{"compound": "La₆Ga₁₁NbO₂₈", "space_group": "C2", "method": "DFT (r2SCAN)", "unit cell volume (Z = 2) [Å³]": 1207}
{"compound": "MgCdZn₂Te₄", "space_group": "P4̄m2", "method": "PBE+D3", "unit cell volume (8 atoms) [Å³]": 248.0, "volume per atom [Å³]": 31.00}
{"compound": "Ga₃IrO₆", "space_group": "P2₁/m", "method": "DFT (r2SCAN)", "cell volume V (60 atoms) [Å³]": 654.0}
{"compound": "Co2NiSi3P6", "space_group": "C2", "method": "DFT (r2SCAN)", "unit cell volume [Å³]": 397.1, "number of formula units Z": 2, "volume per atom [Å³]": 16.55}
{"compound": "rock-salt ScAs", "method": "SevenNet-0 (machine-learned potential)", "unit-cell volume (Z = 4) [Å³]": 165.8}
{"compound": "AuMnS₂", "space_group": "P2/c", "method": "PET-OMat-S (machine-learned potential)", "conventional cell volume (8 atoms) [Å³]": 140.6, "volume per atom [Å³]": 17.57}
{"compound": "Pt₄TiSSe₉", "space_group": "P3m1", "method": "r²SCAN+rVV10", "unit cell volume (Z = 1) [Å³]": 321.3}
{"compound": "MgHgTe₂", "space_group": "R3m", "method": "HSE06+D3", "cell volume V (hexagonal axes) [Å³]": 392.3, "number of formula units Z": 3, "volume per atom [Å³]": 32.69}
{"compound": "zinc-blende ZnS", "space_group": "F-43m", "method": "WC", "volume of the unit cell [Å³]": 156.7, "number of atoms in the cell": 8}
{"compound": "LiScF₄", "space_group": "R3̄m", "method": "SevenNet-0 (machine-learned potential)", "volume of the unit cell (hexagonal axes, Z = 3) [Å³]": 206.3}
{"compound": "Pb₃SSeTe", "space_group": "P2₁/m", "method": "hybrid DFT (HSE06)", "unit cell volume (Z = 2) [Å³]": 425.7, "volume per atom [Å³]": 35.47}
{"compound": "Mg5Rh4Pd", "space_group": "P4/mmm", "method": "DFT-PBEsol", "unit cell volume [Å³]": 148.1, "number of formula units Z": 1, "volume per atom [Å³]": 14.81}
{"compound": "Ba₂MgB₂O₆", "space_group": "R3̄m", "method": "MACE-MPA-0+D3(BJ) (machine-learned potential)", "conventional cell volume (hexagonal axes, Z = 3) [Å³]": 419.2}
{"compound": "KGe₃As₃", "space_group": "Pnma", "method": "HSEsol", "cell volume (Z = 4) [Å³]": 724.1}
{"compound": "ferroelectric NaNO₂", "method": "DFT (r2SCAN)", "unit-cell volume [Å³]": 103.6, "number of atoms in the cell": 8}
{"compound": "C40 TaSi2", "space_group": "P6222", "method": "MACE-MPA-0 (machine-learned potential)", "unit cell volume [Å³]": 130.2, "number of atoms in the cell": 9}
{"compound": "C₂₀H₁₆F₈I₄O₄", "space_group": "P1̄", "method": "r²SCAN+rVV10", "cell volume [Å³]": 633.4, "number of formula units Z": 1}
{"compound": "karrooite (MgTi₂O₅)", "space_group": "Cmcm", "method": "DFT (r2SCAN)", "cell volume (Z = 4) [Å³]": 363.2, "volume per atom [Å³]": 11.35}
{"compound": "Heusler TiCo2Sn", "space_group": "Fm-3m", "method": "DFT-PBEsol", "cell volume (16 atoms) [Å³]": 216.5}
{"compound": "CaMnF₆", "space_group": "P312", "method": "DFT-PBEsol", "cell volume [Å³]": 108.7, "number of atoms in the cell": 8}
{"compound": "ZrTiSiGe", "space_group": "Pmmm", "method": "DFT-PBEsol", "volume of the conventional unit cell [Å³]": 131.9, "number of formula units Z": 2}
{"compound": "Zn2Si2As3P", "space_group": "C2", "method": "DFT (r2SCAN)", "unit cell volume [Å³]": 332.6, "number of formula units Z": 2, "volume per atom [Å³]": 20.79}
{"compound": "NiPd", "space_group": "R3̄m", "method": "SevenNet-0 (machine-learned potential)", "conventional cell volume (hexagonal axes) [Å³]": 80.65, "number of atoms in the cell": 6}
{"compound": "Sr3AgIn", "space_group": "Cmcm", "method": "PET-MAD-S 1.6 (machine-learned potential)", "unit cell volume (20 atoms) [Å³]": 733.0, "volume per atom [Å³]": 36.65}